KNaTl2Te4 [I422] | DFT (r2SCAN) | ρ$_{calc}$: 5.98 g/cc | energy relative to the most stable decomposition products: 42 meV per atom | E$_{coh}$ per atom: 2.48 eV atom⁻¹
Mg$_{2}$Ga$_{2}$Se$_{2}$S$_{3}$ [P-3m1] | r²SCAN+rVV10, averaged at 300 K | avg. m$_{h}$*: 2.19 m₀